First-principles data

Task: estimate the r2SCAN result for tetragonal Y₂Co₂Ag (P4/mbm).
Answer: unscreened plasma energy of free electrons 3.09 eV, least unscreened plasma energy over polarisations 2.99 eV, lowest plasmon 12.51 eV, plasmonic quality −ε1/ε2 at 633 nm 0.18, sunlight absorbed by an opaque piece 41 % and daylight through a 10 nm film 27 %

Task: estimate the PBEsol result for SrCu2SiS4 (I-42m) (+3.6% biaxial strain in the (001) plane, other dimensions held).
Answer: lowest optical phonon at the zone centre (negative if imaginary) 31.93 cm⁻¹

Task: estimate the r²SCAN with HSE06 band edges result for a carbon substitutional on oxygen in orthorhombic P₄ON₆ (Pnnm).
Answer: zero phonon line (electron capture at charge 0) 3.22 eV, relaxation energy (electron capture at charge 0) 0.99 eV, mean phonon energy (electron capture at charge 0) 102 meV, lower bound on the Huang Rhys factor (electron capture at charge 0) 9.6, classical barrier to nonradiative capture (electron capture at charge 0) 1.27 eV and emission peak if radiative (electron capture at charge 0) 2.24 eV

Q: What does HSE06 give for tetragonal Rb₂CuFe(CN)₆ (I4/mmm)?
A: The theoretical least direct gap is 3.68 eV.

Task: estimate the r²SCAN+rVV10 with HSE06 band edges result for an oxygen-site vacancy in hexagonal Ta₆O₁₃(TeO₃)₂ (P6₃/m) (12i site, fractional coordinates 0.06, 0.63, 0.56, growth regime where this defect forms most readily).
Answer: formation energy with Fermi level in mid gap 1.29 eV

Q: What does r²SCAN+rVV10 give for orthorhombic MgIn₄ON₄ (Pmn2₁)?
A: The density is 6.22 g/cm³, the energy above competing phases is 93 meV/atom and the cohesive energy is 4.08 eV/atom.

Task: estimate the r2SCAN result for the 189Os nuclear gamma resonance (NGR) spectrum of cubic Y₃Os₄Ge₁₃ (Pm3̄n).
Answer: isomer shift against a source of ¹⁸⁹Ir (Os) 0.34 mm/s

Task: estimate the r²SCAN+rVV10 result for monoclinic (H₃O)(HF)F (P2₁/c).
Answer: elastic constant (C44) 11.0 GPa, elastic constant (C55) 13.0 GPa, elastic constant (C66) 9.2 GPa, elastic constant (C15) -2.5 GPa, elastic constant (C25) -0.3 GPa and elastic constant (C35) -1.8 GPa

Task: estimate the r2SCAN result for tetragonal AcMg₉Ag₂ (I4₁/amd).
Answer: net moment 0.00 μB per atom

Q: What does PBEsol+DMFT give for trigonal MnN₂Se₂ (P3̄m1)?
A: The largest lasting moment of a d shell in the paramagnet is 3.364 μB and the largest instantaneous moment of a d shell is 3.579 μB.

Task: estimate the r2SCAN result for triclinic Ga₂₄OsB₇N₃₂ (P1).
Answer: shear modulus 114 GPa and Young's modulus 287 GPa

Q: What does r2SCAN give for cubic MoMn₂Co (Fm3̄m)?
A: The electrons per atom (filled shells, Mo 4d) is 5.4, the band centre from the Fermi level (filled shells, Mo 4d) is -2.95 eV, the electrons per atom (filled shells, Mn 3d) is 5.8, the band centre from the Fermi level (filled shells, Mn 3d) is -2.42 eV, the electrons per atom (filled shells, Co 3d) is 7.8 and the band centre from the Fermi level (filled shells, Co 3d) is -1.94 eV.